We ran PBEsol on K₂ClBr [No. 166] and found that its unit cell volume (hexagonal axes) is 388.5 Å³ and its number of formula units Z is 3.
When BaLaIn₂ [No. 139] is calculated with r2SCAN, the cell volume (16 atoms) is 542.7 Å³ and the volume per atom is 33.92 Å³.
We ran PET-OMat-S (machine-learned potential) on Zn₂Sn₂PBi₂Sb [No. 1] and found that its cell volume V is 253.5 Å³ and its number of atoms in the cell is 8.
We ran r2SCAN on ScCu2 [I4/mmm] and found that its volume of the conventional unit cell is 88.93 Å³ and its number of formula units Z is 2.
We ran r2SCAN on Tl6UO12 [R-3] and found that its cell volume (hexagonal axes, 57 atoms) is 811.1 Å³.
When Hf₂CAs [No. 194] is calculated with HISS, the volume of the conventional unit cell is 125.6 Å³ and the number of atoms in the cell is 8.
We ran r2SCAN on ZrMg₂Ga [No. 139] and found that its cell volume (Z = 2) is 163.9 Å³.
We ran PBEsol on NaPbSeF [No. 129] and found that its conventional cell volume (Z = 2) is 168.2 Å³.